## CsKTeF6 [P312]
GGA-PBEsol results
volume of the unit cell: 212.0 Å³
number of atoms in the cell: 9

## TaSi$_3$C$_2$Ge$_2$ [Cm]
GGA-PBEsol results
volume of the unit cell (16 atoms): 223.4 Å³